| formula | symmetry | theory | density of states at the Fermi energy [per eV per atom] |
|---|---|---|---|
| Fe4PtAl5 | P4/mmm | r2SCAN | 0.46 |
| Sr3NiIr2O9 | P-3m1 | r²SCAN+U | 0.19 |
| Pt12InSn3 | P4/mmm | r2SCAN | 0.39 |
| La4FeAg | C2/c | r2SCAN | 0.87 |
| FePt6Al | P4/mmm | r2SCAN | 0.67 |
| Bi4Te3 | R-3m | r²SCAN+rVV10 | 0.042 |
| Mg2Ag3Al | Cmcm | r2SCAN | 0.27 |
| ZrRu6Ga5 | Cmmm | r2SCAN | 0.78 |